Simulation summary

HSE06+SOC run on boron (No. 58), free carriers (electrons) finished: peak thermoelectric power factor per relaxation time at 300 K = 19 ×10¹⁰ W/(m K² s), peak thermoelectric power factor per relaxation time at 600 K = 47 ×10¹⁰ W/(m K² s), peak thermoelectric power factor per relaxation time at 900 K = 72 ×10¹⁰ W/(m K² s)
PET-MAD-S 1.6 (machine-learned potential) run on AuIn3Sb2Te2 (No. 115) (remark: without LO-TO splitting) finished: ω_max(Γ) = 177 cm⁻¹